Sc2MgFe (P4/mmm) by DFT (r2SCAN) -> ε<sub>1</sub> at 633 nm -0.62, ε<sub>2</sub> at 633 nm 18
Pt<sub>2</sub>CuIn (No. 47) by PET-OMat-S (machine-learned potential) -> lowest ω<sub>opt</sub>(Γ) (< 0 if imaginary) 78.95 cm⁻¹
Cu<sub>4</sub>GeS<sub>4</sub> (No. 14) by hybrid DFT (HSE06) -> computed band gap 1.38 eV
SrPd<sub>3</sub>Ge<sub>2</sub> (No. 74) by DFT (r2SCAN) -> principal EFG component V<sub>zz</sub> at the Sr site 7.34 ×10²¹ V/m², Sr quadrupolar asymmetry parameter η<sub>Q</sub> 0.20, abs(C<sub>Q</sub>) for Sr 54.1 MHz, highest Sr NQR frequency 8.99 MHz, principal EFG component V<sub>zz</sub> at the Ge site 6.95 ×10²¹ V/m², Ge quadrupolar asymmetry parameter η<sub>Q</sub> 0.39
Ta<sub>4</sub>VMo<sub>3</sub> (No. 47) by DFT (r2SCAN) -> E<sub>f</sub> -0.16 eV/atom
K<sub>2</sub>RaAm<sub>2</sub>O<sub>7</sub> (No. 139) by DFT (r2SCAN) -> total magnetic moment per atom 0.00 μ_B/atom
NiRhCu<sub>4</sub> (No. 123) by DFT (r2SCAN) -> spectral reflectance R(λ) at 450 nm 58 %, spectral reflectance R(λ) at 550 nm 63 %, spectral reflectance R(λ) at 633 nm 66 %, spectral reflectance R(λ) at 650 nm 67 %
PbF<sub>4</sub> (No. 139), +1.5% biaxial strain in the (001) plane by DFT (LDA) -> computed minimum direct band gap 1.877 eV
LiTl<sub>2</sub>VCl<sub>5</sub> (No. 36) by r²SCAN+U+rVV10 -> a-axis hole mass m<sub>h</sub>,a 2.7 m₀, c-axis hole effective mass 4.9 m₀
Nb<sub>3</sub>Mo<sub>4</sub> (No. 148) by DFT (r2SCAN) -> g(E<sub>F</sub>) 0.54 per eV per atom
Ba<sub>2</sub>SrMg<sub>2</sub>P<sub>4</sub> (No. 12) by PET-OMAD-S (machine-learned potential) -> B<sub>0</sub> 45 GPa
C<sub>18</sub>H<sub>14</sub>O<sub>4</sub>S<sub>3</sub> (No. 4) by r²SCAN+rVV10 -> E<sub>f</sub> -0.10 eV/atom